Computed values

Formula, Space group, Method, Elastic constant (C44) [GPa], Elastic constant (C55) [GPa], Elastic constant (C66) [GPa], Elastic constant (C15) [GPa], Elastic constant (C25) [GPa], Elastic constant (C35) [GPa]
Ba3In2As4, C2/c, r2SCAN+rVV10, 17.7, 20.2, 22.5, 2.9, -0.8, -8.1